Simulation summary

α-RuP$_{4}$ by HSE06 + spin-orbit coupling => relaxation-time-normalized electrical conductivity of the undoped crystal at 900 K 0.0023 ×10¹⁸ per Ω m s
marcasite-type FeP2 in Pnnm by r²SCAN + spin-orbit coupling (remark: The undoped crystal's own electrons and holes change the coefficient by 10 μV/K or more up to 10¹⁹ per cm³ at 600 K and up to 10²⁰ at 900 K, and the second set's often at heavier doping and lower temperature too. Those values, of which some even have their sign reversed, hang on the gap, and on giving electrons and holes the same relaxation time. r2SCAN usually makes a gap too narrow. HSE06 gives these bands a gap of 1.54 eV) => relaxation-time-normalized electrical conductivity of the undoped crystal parallel to the a axis at 600 K 0.036 ×10¹⁸ per Ω m s, relaxation-time-normalized electrical conductivity of the undoped crystal parallel to the a axis at 900 K 0.55 ×10¹⁸ per Ω m s, undoped electrical conductivity over relaxation time along the b axis at 600 K 0.020 ×10¹⁸ per Ω m s, undoped electrical conductivity over relaxation time along the b axis at 900 K 0.33 ×10¹⁸ per Ω m s, c-axis electrical conductivity per relaxation time σ/τ of the undoped material at 600 K 0.029 ×10¹⁸ per Ω m s, c-axis electrical conductivity per relaxation time σ/τ of the undoped material at 900 K 0.46 ×10¹⁸ per Ω m s
HfTi$_{2}$Ni$_{4}$Sb$_{4}$ in I$\bar{4}$2m, no. 121 by r²SCAN + spin-orbit coupling (remark: The undoped crystal's own electrons and holes change the coefficient by 10 μV/K or more up to 10¹⁸ per cm³ at 600 K and up to 10¹⁹ at 900 K, and the second set's often at heavier doping and lower temperature too. Those values, of which some even have their sign reversed, hang on the gap, and on giving electrons and holes the same relaxation time. HSE06 gives these bands a gap of 0.88 eV) => relaxation-time-normalized electrical conductivity of the undoped crystal parallel to the a axis at 600 K 0.0078 ×10¹⁸ per Ω m s, relaxation-time-normalized electrical conductivity of the undoped crystal parallel to the a axis at 900 K 0.17 ×10¹⁸ per Ω m s, c-axis electrical conductivity per relaxation time σ/τ of the undoped material at 600 K 0.014 ×10¹⁸ per Ω m s, c-axis electrical conductivity per relaxation time σ/τ of the undoped material at 900 K 0.28 ×10¹⁸ per Ω m s
Zr$_{3}$Sn$_{2}$S$_{8}$ in C2/m, no. 12 by r²SCAN + spin-orbit coupling (remark: The undoped crystal's own electrons and holes change the coefficient by 10 μV/K or more up to 10¹⁸ per cm³ at 600 K and up to 10¹⁹ at 900 K, and the second set's often at heavier doping and lower temperature too. Those values hang on the gap, and on giving electrons and holes the same relaxation time. r2SCAN usually makes a gap too narrow. HSE06 gives these bands a gap of 1.03 eV) => intrinsic σ/τ along the most conductive axis at 600 K 0.013 ×10¹⁸ per Ω m s, intrinsic σ/τ along the most conductive axis at 900 K 0.20 ×10¹⁸ per Ω m s, undoped electrical conductivity over relaxation time along the second principal axis at 600 K 0.010 ×10¹⁸ per Ω m s, undoped electrical conductivity over relaxation time along the second principal axis at 900 K 0.17 ×10¹⁸ per Ω m s, σ$_{3}$/τ (undoped, 600 K) 0.0078 ×10¹⁸ per Ω m s, σ$_{3}$/τ (undoped, 900 K) 0.12 ×10¹⁸ per Ω m s
Mg$_{9}$Si$_{5}$ in P6$_{3}$/m, no. 176 by HSE06 + spin-orbit coupling => relaxation-time-normalized electrical conductivity of the undoped crystal at 300 K 0.070 ×10¹⁸ per Ω m s, relaxation-time-normalized electrical conductivity of the undoped crystal at 600 K 1.1 ×10¹⁸ per Ω m s, relaxation-time-normalized electrical conductivity of the undoped crystal at 900 K 3.9 ×10¹⁸ per Ω m s
MgHg2Se3 in Imm2 by r²SCAN + spin-orbit coupling (remark: The undoped crystal's own electrons and holes change the coefficient by 10 μV/K or more up to 10¹⁸ per cm³ at 600 K and up to 10¹⁹ at 900 K, and the second set's often at heavier doping and lower temperature too. Those values, of which some even have their sign reversed, hang on the gap, and on giving electrons and holes the same relaxation time. r2SCAN usually makes a gap too narrow. HSE06 gives these bands a gap of 0.88 eV) => relaxation-time-normalized electrical conductivity of the undoped crystal parallel to the a axis at 300 K 0.00021 ×10¹⁸ per Ω m s, relaxation-time-normalized electrical conductivity of the undoped crystal parallel to the a axis at 600 K 0.052 ×10¹⁸ per Ω m s, relaxation-time-normalized electrical conductivity of the undoped crystal parallel to the a axis at 900 K 0.40 ×10¹⁸ per Ω m s, undoped electrical conductivity over relaxation time along the b axis at 300 K 0.00015 ×10¹⁸ per Ω m s, undoped electrical conductivity over relaxation time along the b axis at 600 K 0.040 ×10¹⁸ per Ω m s, undoped electrical conductivity over relaxation time along the b axis at 900 K 0.31 ×10¹⁸ per Ω m s
BaAu2Se2 in I41/amd by r²SCAN + spin-orbit coupling => relaxation-time-normalized electrical conductivity of the undoped crystal parallel to the a axis at 900 K 0.00052 ×10¹⁸ per Ω m s, c-axis electrical conductivity per relaxation time σ/τ of the undoped material at 900 K 0.00063 ×10¹⁸ per Ω m s
PdSnS in Pca2$_{1}$, no. 29 by HSE06 + spin-orbit coupling => relaxation-time-normalized electrical conductivity of the undoped crystal at 300 K 0.0045 ×10¹⁸ per Ω m s, relaxation-time-normalized electrical conductivity of the undoped crystal at 600 K 0.38 ×10¹⁸ per Ω m s, relaxation-time-normalized electrical conductivity of the undoped crystal at 900 K 2.2 ×10¹⁸ per Ω m s
ZnIn$_{2}$SnAs$_{4}$ in I$\bar{4}$2m, no. 121 by HSE06 + spin-orbit coupling => relaxation-time-normalized electrical conductivity of the undoped crystal parallel to the a axis at 300 K 6.1e-05 ×10¹⁸ per Ω m s, relaxation-time-normalized electrical conductivity of the undoped crystal parallel to the a axis at 600 K 0.022 ×10¹⁸ per Ω m s, relaxation-time-normalized electrical conductivity of the undoped crystal parallel to the a axis at 900 K 0.20 ×10¹⁸ per Ω m s, c-axis electrical conductivity per relaxation time σ/τ of the undoped material at 300 K 5.5e-05 ×10¹⁸ per Ω m s, c-axis electrical conductivity per relaxation time σ/τ of the undoped material at 600 K 0.021 ×10¹⁸ per Ω m s, c-axis electrical conductivity per relaxation time σ/τ of the undoped material at 900 K 0.18 ×10¹⁸ per Ω m s
Hf$_{2}$Se$_{3}$S in P$\bar{3}$m1, no. 164 by r²SCAN + spin-orbit coupling (remark: The undoped crystal's own electrons and holes change the coefficient by 10 μV/K or more up to 10¹⁹ per cm³ at 900 K, and the second set's often at heavier doping and lower temperature too. Those values hang on the gap, and on giving electrons and holes the same relaxation time. r2SCAN usually makes a gap too narrow. HSE06 gives these bands a gap of 1.05 eV) => relaxation-time-normalized electrical conductivity of the undoped crystal parallel to the a axis at 600 K 0.0097 ×10¹⁸ per Ω m s, relaxation-time-normalized electrical conductivity of the undoped crystal parallel to the a axis at 900 K 0.19 ×10¹⁸ per Ω m s, c-axis electrical conductivity per relaxation time σ/τ of the undoped material at 600 K 0.0042 ×10¹⁸ per Ω m s, c-axis electrical conductivity per relaxation time σ/τ of the undoped material at 900 K 0.083 ×10¹⁸ per Ω m s
Sr2MgBiP in Cmc2_1 by r²SCAN + spin-orbit coupling (remark: The undoped crystal's own electrons and holes change the coefficient by 10 μV/K or more up to 10¹⁸ per cm³ at 900 K, and the second set's often at heavier doping and lower temperature too. Those values hang on the gap, and on giving electrons and holes the same relaxation time. r2SCAN usually makes a gap too narrow. HSE06 gives these bands a gap of 0.95 eV) => relaxation-time-normalized electrical conductivity of the undoped crystal parallel to the a axis at 600 K 0.0025 ×10¹⁸ per Ω m s, relaxation-time-normalized electrical conductivity of the undoped crystal parallel to the a axis at 900 K 0.058 ×10¹⁸ per Ω m s, undoped electrical conductivity over relaxation time along the b axis at 600 K 0.00071 ×10¹⁸ per Ω m s, undoped electrical conductivity over relaxation time along the b axis at 900 K 0.018 ×10¹⁸ per Ω m s, c-axis electrical conductivity per relaxation time σ/τ of the undoped material at 600 K 0.00071 ×10¹⁸ per Ω m s, c-axis electrical conductivity per relaxation time σ/τ of the undoped material at 900 K 0.018 ×10¹⁸ per Ω m s
BaTl$_{2}$ in P6$_{3}$/mmc, no. 194 by HSE06 + spin-orbit coupling => relaxation-time-normalized electrical conductivity of the undoped crystal at 300 K 37 ×10¹⁸ per Ω m s, relaxation-time-normalized electrical conductivity of the undoped crystal at 600 K 44 ×10¹⁸ per Ω m s, relaxation-time-normalized electrical conductivity of the undoped crystal at 900 K 52 ×10¹⁸ per Ω m s